Calculated properties

SrUO4 [Pbcm] was studied in r2SCAN, where its energy above the convex hull equals 19 meV atom⁻¹, its cohesion energy equals 6.54 eV per atom, its ρ equals 7.22 g/cm^3 and its ΔE_f with SOC equals -3.469 eV per atom. As measured, it has a formation enthalpy of -1988.4 kJ/mol (β, 298 K, solution calorimetry).
Na3Sc3UTe8 [R-3m, No. 166] was studied in r²SCAN+rVV10, where its energy above the convex hull equals 31 meV atom⁻¹, its cohesion energy equals 4.11 eV per atom and its ρ equals 5.30 g/cm^3.
Within r2SCAN, CuPdP2O7 [C2, No. 5] is found to have an energy above the convex hull of 37 meV atom⁻¹, a cohesion energy of 4.85 eV per atom and a ρ of 4.33 g/cm^3.
CaPu4O12 [C2/m, No. 12] was studied in r2SCAN, where its energy above the convex hull equals 131 meV atom⁻¹, its cohesion energy equals 5.74 eV per atom, its ρ equals 7.32 g/cm^3 and its ΔE_f with SOC equals -2.938 eV per atom.
Within r²SCAN+rVV10, TbErGeBr2 [P3m1, No. 156] (remark: 4f levels left out) is found to have an energy above the convex hull of 1 meV atom⁻¹ and a ρ of 6.55 g/cm^3.
Within r2SCAN, Ba2InNbO6 [Fm-3m] is found to have an energy above the convex hull of 0.0 meV atom⁻¹, a cohesion energy of 5.90 eV per atom and a ρ of 6.70 g/cm^3.
FrH2Cl [Pmmn, No. 59] was studied in r²SCAN+rVV10, where its energy above the convex hull equals 40 meV atom⁻¹, its ρ equals 4.40 g/cm^3 and its ΔE_f with SOC equals -1.096 eV per atom.
Within r²SCAN+U+rVV10, Cs2WBr4Cl2 [C2/m, No. 12] is found to have an energy above the convex hull of 25 meV atom⁻¹ and a ρ of 4.80 g/cm^3.